According to PET-OMAD-S (machine-learned potential), ZnCdO$_{2}$ (Pmn2$_{1}$) has a conventional cell volume (8 atoms) of 109.7 Å³. At the DFT (PBEsol) level, Ga2AlN2Sb (P3m1) shows a cell volume V (Z = 1) of 94.67 Å³ and a volume per atom of 15.78 Å³. According to DFT (PBEsol), AuKH$_{2}$O$_{2}$ (Pm) has a unit cell volume of 77.03 Å³ and a number of formula units Z of 1. According to r2SCAN meta-GGA, MgVO3 (Pnma) has a unit cell volume (20 atoms) of 188.6 Å³. At the r2SCAN+rVV10 level, Cu$_{2}$PdSb$_{2}$ (Pmn2$_{1}$) shows a conventional cell volume of 1494 Å³ and a number of atoms in the cell of 80. According to DFT-LDA, Ag3LiCd2 (P-3m1) has a conventional cell volume (6 atoms) of 99.40 Å³ and a volume per atom of 16.57 Å³. According to MACE-MPA-0 (machine-learned potential), PdNiGe2 (Pmn21) has a unit-cell volume of 121.2 Å³ and a number of formula units Z of 2. According to HSE06+D3, Zr$_{2}$TiHfS$_{6}$Se$_{2}$ (Cm) has a cell volume V of 549.8 Å³ and a number of atoms in the cell of 24. According to r2SCAN meta-GGA, NiCo$_{3}$Mn$_{2}$Ta$_{2}$Sb$_{4}$ (C2) has a unit cell volume of 413.5 Å³ and a number of formula units Z of 2. At the r2SCAN meta-GGA level, TlPt$_{5}$P (P4/mmm) shows a unit-cell volume (Z = 1) of 112.8 Å³. At the r2SCAN+rVV10 level, BeLi$_{2}$I$_{4}$ (Pnma) shows a volume of the conventional unit cell of 824.0 Å³ and a number of formula units Z of 4. At the B3LYP level, Cd$_{11}$VC$_{12}$N$_{24}$ (C2/m) shows a conventional cell volume (96 atoms) of 1302 Å³.